Computed values

crystal & symmetry & system & functional & result \\
\hline
triclinic C$_{11}$H$_{16}$Cl$_{3}$N$_{5}$Pd & P-1 & S substituting for Cl, site 2i at 0.05 0.89 0.79 & r²SCAN+rVV10 with HSE06 band edges & number of unpaired electrons per defect of charge 0 1; number of unpaired electrons per defect of charge -1 0.00 \\
orthorhombic MnIr$_{5}$ & Cmmm & - & r²SCAN+SOC & net spin moment 0.39 μB per atom \\
trigonal CoAg$_{2}$CuIn$_{2}$ & P3m1 & - & SOGGA & net spin moment 0.13 μB per atom \\
hexagonal La$_{5}$Si$_{3}$O$_{13}$ & P6$_{3}$/m & - & r2SCAN & E$_{f}$ -3.50 eV per atom \\
monoclinic Na$_{9}$U$_{3}$Si$_{4}$O$_{20}$F$_{2}$ & P2/m & - & r²SCAN+U & shear modulus G 36.3 GPa; Young's modulus 93.0 GPa; Poisson ratio 0.28; calculated density 4.53 g/cm^3; bulk modulus under hydrostatic loading 68.9 GPa; Ranganathan–Ostoja-Starzewski anisotropy index 0.47 \\
orthorhombic W$_{2}$PtRu & Amm2 & - & r²SCAN+SOC & cell volume per atom 15.0 Å³ per atom \\
trigonal ScTi$_{3}$N$_{5}$ & P3m1 & - & r2SCAN & E$_{f}$ -1.76 eV per atom \\
trigonal CsIrTe$_{2}$ & P-3m1 & - & SevenNet-l3i5 (machine-learned potential) & cell volume per atom 32.1 Å³ per atom \\
tetragonal Zr$_{3}$Al$_{2}$ & P4/mbm & - & r2SCAN & cell volume per atom 20.5 Å³ per atom \\
tetragonal SrTiO$_{3}$ & - & n-type carriers & HSE06+SOC & peak thermoelectric power factor per relaxation time at 300 K 24 ×10¹⁰ W/(m K² s); peak thermoelectric power factor per relaxation time at 600 K 67 ×10¹⁰ W/(m K² s); peak thermoelectric power factor per relaxation time at 900 K 110 ×10¹⁰ W/(m K² s) \\
monoclinic C$_{10}$H$_{4}$Cl$_{6}$N$_{2}$ & C2/c & - & r²SCAN+rVV10 & minimum carbon–hydrogen bond distance d$_{min}$ 1.08 Å; minimum carbon–nitrogen bond distance d$_{min}$ 1.31 Å; minimum C–C interatomic distance 1.37 Å; minimum carbon–chlorine bond distance d$_{min}$ 1.78 Å \\
SrRhAgP & P4/nmm & - & r2SCAN & theoretical electronic band gap 0.00 eV \\
rhombohedral BaMn(SeO$_{4}$)$_{2}$ & R-3 & - & r²SCAN+U & theoretical electronic band gap 2.87 eV \\
Ti2Te3 & R-3c & - & r²SCAN+rVV10 & Ti 3d projected DOS at the Fermi level (states/eV per Ti atom) 0.94; Te 5s projected DOS at the Fermi level (states/eV per Te atom) 0.002; Te 5p projected DOS at the Fermi level (states/eV per Te atom) 0.042 \\
orthorhombic Ca$_{2}$NiSn$_{2}$ & Pmmn & - & r2SCAN & plasma energy ħω_p 2.77 eV; Fermi-surface rms average of v$_{F}$ 3.94 ×10⁵ m/s; product of resistivity and mean free path 28.0 ×10⁻¹⁶ Ω m²; lowest plasma frequency ω$_{p}$ 1.23 eV; maximum plasma energy ħω_p 3.80 eV; best-axis ρλ 15.2 ×10⁻¹⁶ Ω m² \\
Ag5CuAl4 & Pm & neutral Ag vacancy (site 5 of 5), 40-atom cell & BEEF-vdW & N(E) within ~0.4 eV of E$_{F}$ 0.258 states/eV per atom \\